Computed values

With LDA, we obtain for ZrIn (space group P4/nmm) a volume of the unit cell (Z = 2) of 87.14 Å³.